First-principles data

triclinic Ca$_{10}$AlTi$_{8}$NbSi$_{10}$O$_{50}$ (P$\bar{1}$) / r²SCAN+rVV10 / shear elastic modulus 73 GPa / Young's modulus 185 GPa
tetragonal titanium tin arsenide TiSnAs (P4/nmm) / DFT-r2SCAN / shear elastic modulus 38.8 GPa / Young's modulus 96.6 GPa / negative ratio of transverse to axial strain 0.24 / crystallographic density D$_{x}$ 6.38 g/cm3 / bulk modulus under hydrostatic loading 61.1 GPa / universal anisotropy index A^U 0.61